DFT results

When Im-3m Ta (100) on top of Pm-3m Ca3PN (100), fit 2 is calculated with r2SCAN+rVV10 with HSE06 band edges (remark: this method failed a lab check: a barrier's change between two metals on one substrate), the Ec − EF at the interface is 1.01 eV and the EF − Ev at the interface is 0.612 eV.

When the interface between Ta2Si and Si (001), with Ga segregated at the interface is calculated with r2SCAN with HSE06 band edges (remark: this method failed its lab check), the Ec − EF at the interface is 0.42 eV and the EF − Ev at the interface is 0.70 eV.

We ran r2SCAN+rVV10 with HSE06 band edges on Fm-3m Pd(100) on P4/nmm AgLaOS(102) (remark: this method failed a lab check: a barrier's change between two metals on one substrate) and found that its Ec − EF at the interface is 1.27 eV and its EF − Ev at the interface is 1.12 eV.

We ran r2SCAN+rVV10 with HSE06 band edges on P4/mmm TiAl (101) on top of R3m KBrO3 (11-20) (remark: this method failed a lab check: a barrier's change between two metals on one substrate) and found that its Ec − EF at the interface is 2.19 eV and its EF − Ev at the interface is 2.60 eV.

We ran r2SCAN+rVV10 with HSE06 band edges on the Sb (0001)/ML ZrS3 contact (remark: this method failed a lab check: a barrier's change between two contacts, against spectra) and found that its Ec − EF at the interface is 0.143 eV and its EF − Ev at the interface is 1.881 eV.

When a film of Dy0.8Ta0.2O1.7 on GaN is calculated with r2SCAN with hybrid band edges (remark: a learned potential made the glass; this method failed a lab check: barrier for electrons; 4f levels left out), the conduction band offset (Dy0.8Ta0.2O1.7 relative to GaN) is 1.621 eV.

We ran r2SCAN with HSE06 band edges on the interface between TiC and InGaP2 (110) (remark: this method failed a lab check: a barrier's change between two contacts on one III–V crystal; this method failed a lab check: a barrier's change between two nitrides or other such compounds on Si or Ge) and found that its Ec − EF at the interface is 0.78 eV and its EF − Ev at the interface is 0.96 eV.

When the interface between PdBi2 and Ge (001) is calculated with r2SCAN with HSE06 band edges (remark: this method failed its lab check), the Ec − EF at the interface is 0.62 eV and the EF − Ev at the interface is 0.04 eV.

We ran r2SCAN with HSE06 band edges on the interface between TiN and InAlP2 (110) (remark: this method failed a lab check: a barrier's change between two contacts on one III–V crystal; this method failed a lab check: a barrier's change between two nitrides or other such compounds on Si or Ge) and found that its Ec − EF at the interface is 0.799 eV and its EF − Ev at the interface is 1.43 eV.

We ran r2SCAN+rVV10 with HSE06 band edges on Pm-3m CuAu3 (111) on top of R-3m MgB9N (0001) (remark: this method failed a lab check: a barrier's change between two metals on one substrate) and found that its Ec − EF at the interface is 1.43 eV and its EF − Ev at the interface is 0.92 eV.

We ran r2SCAN+rVV10 with HSE06 band edges on Fm-3m Cu(111) on Pnma Sb2S3(100) (remark: this method failed a lab check: a barrier's change between two metals on one substrate) and found that its Ec − EF at the interface is 0.37 eV and its EF − Ev at the interface is 1.41 eV.

We ran r2SCAN+rVV10 with HSE06 band edges on the RuAl (110)/β-YF3-type YF3 (111) interface and found that its Ec − EF at the interface is 3.88 eV.

When P63/mmc Be(0001) on I-42d AgGaTe2(110) is calculated with r2SCAN+rVV10 with HSE06 band edges (remark: this method failed a lab check: a barrier's change between two metals on one substrate), the Ec − EF at the interface is 0.22 eV and the EF − Ev at the interface is 0.83 eV.

When substitutional Zn on the Ga site at the Au(001)/GaAs(001) interface (1.56×10¹⁴ per cm²) is calculated with HSE06 (remark: an idealized interface; the same calculation in r2SCAN failed its lab check on Si and Ge), the Schottky barrier height for electrons is 0.92 eV and the p-type SBH is 0.43 eV.

When P4/nmm HfSiS(001) on P-6m2 InSe(0001) is calculated with r2SCAN+rVV10 with HSE06 band edges (remark: this method failed a lab check: a barrier's change between two metals on one substrate), the Ec − EF at the interface is 0.10 eV and the EF − Ev at the interface is 1.01 eV.

We ran r2SCAN with HSE06 band edges on the interface between Pt3In and AlN (0001) (remark: this method failed its lab check) and found that its Ec − EF at the interface is 3.15 eV and its EF − Ev at the interface is 2.46 eV.